DFT results

Within r2SCAN shifted to the HSE06 gap, AgPtAuF6 in P-31c is found to have a refractive index extrapolated to infinite wavelength of 1.99, an electronic contribution to the dielectric constant of 3.95, a refractive index n (λ = 589 nm) of 2.13, an optical anisotropy Δn in the long-wavelength limit of 0.119, a 589 nm birefringence of 0.147 and an energy at which direct absorption first reaches 1 per micrometre of 3.08 eV.

Within r2SCAN+rVV10 shifted to the HSE06 gap, triclinic C4H14Br4N2Pb in P-1 is found to have a refractive index extrapolated to infinite wavelength of 1.88, an electronic contribution to the dielectric constant of 3.52, a refractive index n (λ = 589 nm) of 1.95, an optical anisotropy Δn in the long-wavelength limit of 0.031, a 589 nm birefringence of 0.050 and an Abbe number Vd of 16.

monoclinic C2O2Cl4 in P21/c was studied in r2SCAN+rVV10 shifted to the HSE06 gap, where its refractive index extrapolated to infinite wavelength equals 1.67, its electronic contribution to the dielectric constant equals 2.77, its refractive index n (λ = 589 nm) equals 1.68, its optical anisotropy Δn in the long-wavelength limit equals 0.085, its 589 nm birefringence equals 0.089 and its Abbe number Vd equals 51.

cubic AuCa2P in Fm-3m was studied in r2SCAN shifted to the HSE06 gap, where its refractive index extrapolated to infinite wavelength equals 5.18, its electronic contribution to the dielectric constant equals 26.8, its refractive index n (λ = 589 nm) equals 3.86, its energy at which direct absorption first reaches 1 per micrometre equals 0.66 eV, its calculated onset–gap separation (E_onset − E_gap) equals 0.04 eV and its energy at which direct absorption first reaches 10 per micrometre equals 0.91 eV.

tetragonal SnSr3Te4 in P4/mmm was studied in r2SCAN+rVV10 shifted to the HSE06 gap, where its refractive index extrapolated to infinite wavelength equals 3.16, its electronic contribution to the dielectric constant equals 9.97, its optical anisotropy Δn in the long-wavelength limit equals 0.610, its 589 nm birefringence equals 0.952, its energy at which direct absorption first reaches 1 per micrometre equals 1.20 eV and its calculated onset–gap separation (E_onset − E_gap) equals 0.02 eV.

Within r2SCAN shifted to the HSE06 gap + SOC, orthorhombic BiSbSe3 in Pnma is found to have a refractive index extrapolated to infinite wavelength of 4.10, an electronic contribution to the dielectric constant of 16.8, a refractive index n (λ = 589 nm) of 4.79, an optical anisotropy Δn in the long-wavelength limit of 0.685, a 589 nm birefringence of 0.626 and an energy at which direct absorption first reaches 1 per micrometre of 1.05 eV.

Within r2SCAN+rVV10 shifted to the HSE06 gap, orthorhombic GaInSe3 in Cmc21 is found to have a refractive index extrapolated to infinite wavelength of 2.75, an electronic contribution to the dielectric constant of 7.59, a refractive index n (λ = 589 nm) of 3.15, an optical anisotropy Δn in the long-wavelength limit of 0.103, a 589 nm birefringence of 0.086 and an energy at which direct absorption first reaches 1 per micrometre of 2.02 eV.

Within r2SCAN+rVV10 shifted to the HSE06 gap, orthorhombic AlCa3As3 in Cmce is found to have a refractive index extrapolated to infinite wavelength of 2.86, an electronic contribution to the dielectric constant of 8.19, a refractive index n (λ = 589 nm) of 3.40, an optical anisotropy Δn in the long-wavelength limit of 0.060, a 589 nm birefringence of 0.158 and an energy at which direct absorption first reaches 1 per micrometre of 2.07 eV.

Within r2SCAN+U shifted to the HSE06 gap, monoclinic CrRaF6 in C2/m is found to have a refractive index extrapolated to infinite wavelength of 1.62, an electronic contribution to the dielectric constant of 2.64, a refractive index n (λ = 589 nm) of 1.65, an optical anisotropy Δn in the long-wavelength limit of 0.070, a 589 nm birefringence of 0.079 and an Abbe number Vd of 33.

cubic BiRb3 in Fm-3m was studied in r2SCAN shifted to the HSE06 gap + SOC, where its refractive index extrapolated to infinite wavelength equals 2.94, its electronic contribution to the dielectric constant equals 8.63, its refractive index n (λ = 589 nm) equals 3.28, its energy at which direct absorption first reaches 1 per micrometre equals 0.49 eV, its calculated onset–gap separation (E_onset − E_gap) equals 0.23 eV and its energy at which direct absorption first reaches 10 per micrometre equals 1.66 eV.

Within r2SCAN shifted to the HSE06 gap, monoclinic TiHfCa2N4 in P2/m is found to have a refractive index extrapolated to infinite wavelength of 2.96, an electronic contribution to the dielectric constant of 8.75, a refractive index n (λ = 589 nm) of 3.79, an optical anisotropy Δn in the long-wavelength limit of 0.241, a 589 nm birefringence of 0.299 and an energy at which direct absorption first reaches 1 per micrometre of 1.89 eV.

rhombohedral NH4Zr2P3O12 in R3c was studied in r2SCAN shifted to the HSE06 gap, where its refractive index extrapolated to infinite wavelength equals 1.66, its electronic contribution to the dielectric constant equals 2.75, its refractive index n (λ = 589 nm) equals 1.68, its optical anisotropy Δn in the long-wavelength limit equals 0.024, its 589 nm birefringence equals 0.025 and its Abbe number Vd equals 49.